With r²SCAN+rVV10, we obtain for Au₂PdTe₄ (Imma, no. 74) a DOS(EF) of 0.52 per eV per atom. Calculations on Ti3SnO (Cmcm) with Ziman's formula (on r²SCAN's electron-phonon coupling, with PBEsol's spin-orbit correction) yield a temperature coefficient of the phonon-limited resistivity at 300 K of 0.377 % per K. Calculations on MgCo2S4 (Fd-3m) with HSE06 yield a theoretical band gap of 1.9 eV. With HSE06, we obtain for arsenic-site carbon in BaGe₂As₂ (P4₂mc, no. 105) a (-1/0) acceptor level above the valence band of 0.00 eV and a (-1/0) acceptor level below the conduction band of 0.70 eV. With r²SCAN, we obtain for Ti₃MnN₄ (I4/mmm, no. 139) a bulk modulus of 260 GPa. Calculations on holes in CaF₂ (Fm3̄m, no. 225) with r²SCAN + spin-orbit coupling yield a Seebeck coefficient S at T = 600 K and doping concentration 1e+18 cm⁻³ of 852 μV K⁻¹, a Seebeck coefficient S at T = 600 K and doping concentration 1e+19 cm⁻³ of 654 μV K⁻¹, a Seebeck coefficient S at T = 600 K and doping concentration 1e+20 cm⁻³ of 457 μV K⁻¹ and a Seebeck coefficient S at T = 600 K and doping concentration 1e+21 cm⁻³ of 264 μV K⁻¹. With HSE06 + spin-orbit coupling, we obtain for electrons in rock-salt RbH (Fm3̄m, no. 225) a Seebeck coefficient S at T = 900 K and doping concentration 1e+18 cm⁻³ of -664 μV K⁻¹, a Seebeck coefficient S at T = 900 K and doping concentration 1e+19 cm⁻³ of -466 μV K⁻¹, a Seebeck coefficient S at T = 900 K and doping concentration 1e+20 cm⁻³ of -272 μV K⁻¹ and a Seebeck coefficient S at T = 900 K and doping concentration 1e+21 cm⁻³ of -106 μV K⁻¹. With r²SCAN with HSE06's shift, we obtain for a-Sb₃₉Te₆₁ (remark: a learned potential made the glass) a refractive index at a wavelength of 1550 nm of 5.141. Calculations on Cm₂SBr₄ (C2/c, no. 15) with r²SCAN+rVV10 yield a b-axis electron effective mass of 45 m_e. With r²SCAN+rVV10, we obtain for Pb(110) deposited on SrTa₄O₁₁(101̄2) a minimum distance across the interface d_min of 2.33 Å. With r²SCAN with HSE06 band edges, we obtain for a vacant silver site in AgYSe₂ (P2₁2₁2₁, no. 19) (defect formation energy minimized over growth conditions) a defect formation energy at mid-gap of -0.30 eV. With PBEsol, we obtain for GaScF₆ (Fm3̄m, no. 225) a min. optical phonon freq. at Γ (imag. as negative) of -30.14 1/cm, an average high-frequency dielectric constant of 2.216, a long-wavelength index of refraction (isotropic average) of 1.489 and a linear birefringence (e-ray index minus o-ray index) of 0.000. Calculations on electrons trapped by the film itself in a-Si₀.₃₃₃₃O₀.₆₆₆₇ (mean of the individual site values) with HSE06 (remark: this method failed its lab check; a learned potential made the glass; HSE06 spreads holes too much in silica; often metastable) yield a (-1/0) acceptor level above the valence band of 7.68 eV and a (-1/0) acceptor level below the conduction band of -0.19 eV. Calculations on NiTi (Pnma, no. 62) with r²SCAN yield an average Bader volume of Ti of 10.3 Å3 and an average Bader volume of Ni of 16.4 Å3. With r²SCAN, we obtain for TiNbNiAu (P4mm) a mean imaginary dielectric constant ε₂ due to interband transitions at wavelengths of 800 to 2500 nm of 30. Calculations on Na2CaZnBi2 (Pmc21) with r²SCAN+rVV10 yield a ⟨q_Bader⟩(Na) of 0.80 e, a ⟨q_Bader⟩(Ca) of 1.39 e, a ⟨q_Bader⟩(Zn) of 0.08 e and a ⟨q_Bader⟩(Bi) of -1.53 e. With r²SCAN, we obtain for Pd₂Fe₂Zr₃As₄ (Pm, no. 6) a number of electrons in occupied 4d states per Zr atom of 3.1, a barycentre of the filled part of the Zr 4d band referenced to the Fermi energy of -2.89 eV, a number of electrons in occupied 3d states per Fe atom of 6.8, a barycentre of the filled part of the Fe 3d band referenced to the Fermi energy of -2.72 eV, a number of electrons in occupied 4d states per Pd atom of 9.2 and a barycentre of the filled part of the Pd 4d band referenced to the Fermi energy of -3.61 eV. Calculations on ZrP₂Se₇ (Fddd, no. 70) with r²SCAN+rVV10 yield a me* of 1.40 m_e. With r²SCAN, we obtain for ZnZr₂Si (P2₁/m, no. 11) a bulk modulus of 131 GPa. With BEEF-vdW, we obtain for LiSr2TaO5 (Ima2) a formation enthalpy of -2.8 eV atom⁻¹. With r²SCAN+rVV10 with HSE06 band edges, we obtain for oxygen-site nitrogen in C₁₆H₁₂K₂O₆ (P2₁/c, no. 14) (on the 4e position, fractional coordinates 0.42, 0.24, 0.42) a ZPL for capture of a valence-band hole (initial charge state -1) of 2.66 eV, a relaxation energy for hole capture in charge state -1 of 0.33 eV, a mean phonon energy Eph for capture of a hole by the -1 charge state of 121 meV, a luminescence peak if a centre of charge -1 captures a hole radiatively of 2.33 eV and a 300 K emission peak width (FWHM) for capture of a VBM hole by the -1 charge state of 0.48 eV. Calculations on Al₂Au₄CuLa (R3̄m, no. 166) with r²SCAN yield an Au–Al nearest-neighbor distance of 2.66 Å, a Cu–Au nearest-neighbor distance of 2.67 Å and a La–Au nearest-neighbor distance of 3.16 Å. Calculations on ClO₂F (Cc, no. 9) with r²SCAN+rVV10 shifted to the HSE06 gap yield a threshold energy for direct absorption of 1 per micrometer of 5.28 eV, a theoretical absorption onset energy minus bandgap of 0.00 eV, a threshold energy for direct absorption of 10 per micrometer of 5.48 eV, an α at 589 nm (direct transitions only) of 0.00 per μm and a theoretical maximum power conversion efficiency of a 0.5 μm thick solar cell from direct absorption of 0.0 %. Calculations on Va_O migration in Zr₃HfO₈ (P1̄, no. 2) (ion charge: -2, path: the easiest) with r²SCAN on a learned potential's paths yield an Em of 0.76 eV.